Simulation summary

According to r2SCAN+U+rVV10 shifted to the HSE06 gap, RbMgVI6 in C2 has a theoretical onset above band gap of 0.10 eV, an onset of direct absorption at 10 per μm of 3.29 eV, a direct absorption at 589 nm of 5.2 per μm and an efficiency of an ideal solar cell 0.5 μm thick by direct absorption of 21.4 %.
According to r2SCAN shifted to the HSE06 gap + spin-orbit coupling, W3MoTe2Se6 in P-6m2 has a theoretical onset above band gap of 0.69 eV, an onset of direct absorption at 10 per μm of 1.86 eV, a direct absorption at 589 nm of 16 per μm and an efficiency of an ideal solar cell 0.5 μm thick by direct absorption of 12.4 %.